{"formula": "rhombohedral KErIn2Br6", "sg": "R3, rhombohedral", "xc": "r2SCAN+rVV10", "remark": "4f levels left out", "energy above the convex hull [meV per atom]": 43, "crystallographic density D_x [g/cm³]": 4.31}
{"formula": "YSi2(10-10) [P6/mmm] contact to Li2AgSb(110) [F-43m]", "xc": "r2SCAN+rVV10 with HSE06 band edges", "remark": "this method failed a lab check: a barrier's change between two metals on one substrate", "Schottky barrier to the conduction band [eV]": 0.812, "Schottky barrier to the valence band [eV]": -0.147}
{"formula": "tetragonal Hf4GaGe7", "sg": "I-4m2, tetragonal", "xc": "r2SCAN meta-GGA", "mean imaginary part of the interband dielectric function from 800 to 2500 nm": 38}
{"formula": "tetragonal NaAgGa2S4", "sg": "I-4, tetragonal", "xc": "r2SCAN meta-GGA", "V_zz(S) [×10²¹ V/m²]": -10.6, "electric field gradient asymmetry η at the sulfur nucleus": 0.73, "magnitude of e²qQ/h at the S site [MHz]": 17.9, "highest S NQR frequency [MHz]": 9.69}
{"formula": "hexagonal Zr3Ti3CoSe2", "sg": "P-62m, hexagonal", "xc": "r2SCAN meta-GGA", "nearest-neighbour Ti–Co distance [Å]": 2.44, "nearest-neighbour Zr–Se distance [Å]": 2.78}
{"formula": "Dy3Ni7B2", "sg": "P63/mmc", "xc": "r2SCAN meta-GGA", "Dy-5d N(E_F) per eV per Dy atom": 0.43, "Ni-3d N(E_F) per eV per Ni atom": 0.41, "B-2p N(E_F) per eV per B atom": 0.29}
{"formula": "orthorhombic In5NP3As", "sg": "Imm2, orthorhombic", "xc": "SevenNet-l3i5 (machine-learned potential)", "lowest zone-centre optic mode frequency (negative when imaginary) [cm⁻¹]": 52.76}
{"formula": "monoclinic AgCuP2S6", "sg": "C2/c, monoclinic", "xc": "r2SCAN + spin-orbit coupling", "r2SCAN+SOC band gap [eV]": 1.87}